Simulation summary

| Crystal | Symmetry | System | Functional | Remark | Result |
|---|---|---|---|---|---|
| orthorhombic CrCeS3 | Pnma | at a temperature of 300 K | r2SCAN meta-GGA | - | median mean free path of heat carriers 28 nm; median speed of heat-carrying phonons 2.6 km s⁻¹; thermal-conductivity-weighted median phonon lifetime 10 ps |
| tetragonal NiLa2Sb4 | P-4m2 | - | PBEsol with spin–orbit coupling | - | EPC constant λ 0.39; Σλ_ν/λ for the three lowest phonon branches (ν = 1–3) 25 %; superconducting T_c 0.17 K; anisotropic superconducting transition temperature 0.20 K; McMillan T_c 0.19 K; critical temperature T_c estimated with the Allen–Dynes equation 0.20 K |
| monoclinic Zn3TeSe2 | Cc | thallium on the zinc site | r2SCAN+rVV10, against HSE06's band edges | - | depth of the donor charge transition level from the CBM 0.96 eV; deepest defect level measured from the nearest band edge 0.96 eV; defect PL peak position 0.92 eV; classical energy barrier to non-radiative capture at the defect 0.54 eV |
| PtIn4 | Im-3m | - | optB88-vdW | doubtful | D(E) averaged from about 0.2 eV below to about 0.2 eV above E_F 0.588 states/eV per atom |
| C2Br6Zn | P21/c | at 2 GPa | r2SCAN+D3(BJ) | - | atomic volume 25.3 Å³ per atom |
| AgB4O6F | C2 | (001) surface, ending in F over B, from the bulk band edges | HSE06 hybrid DFT | - | surface EA 3.19 eV |
| CsSrH2F | P4/mmm | - | r2SCAN+D3(BJ) | - | atomic volume 22.0 Å³ per atom |
| monoclinic W2InTlO8 | C2/c | - | r2SCAN meta-GGA | - | energy above hull (E_hull) 0.0 meV/atom; cohesive energy 5.68 eV atom⁻¹; ρ 8.71 g/cm3; formation energy per atom including spin-orbit coupling -2.056 eV atom⁻¹ |
| orthorhombic Ir5Ni | Pmmn | - | r2SCAN meta-GGA | - | bulk modulus 345 GPa |
| K2Mg3SiP4 | C2 | Ag substituting for Mg (site 1 of 3), 1 in 9 | OFR2 | doubtful: it includes the strain energy of another functional's geometry | energy of substitution 2.08 eV |
| orthorhombic ordered Cd0.75Zn0.25O | Pmn21 | zinc antisite on the cadmium site, 4b site (0.25, 0.33, 0.5), under growth conditions most favorable to the defect | r2SCAN with HSE06 band edges | Its formation energy is below zero at every Fermi level, so either the crystal takes up this defect in bulk, or a competing phase that would limit it isn't listed | defect formation energy E^f for a mid-gap Fermi level -0.13 eV |
| 6H-SiC | - | cobalt on the silicon site, Wyckoff position 2b at (1/3, 2/3, 0.17) | r2SCAN with HSE06 band edges | - | photoluminescence linewidth at 300 K for recombination of a conduction-band electron with the defect in charge state +1 0.42 eV |